Simulation summary

Task: estimate the DFT-r2SCAN result for Ca2PuO6 (space group Pnnm).
Answer: spacing between the uppermost valence band and the next one of like spin 0.13 eV

Q: What does r2SCAN+U+rVV10 give for Mn2AtBr3 (space group P-3m1)?
A: The spacing between the uppermost valence band and the next one of like spin is 0.00 eV.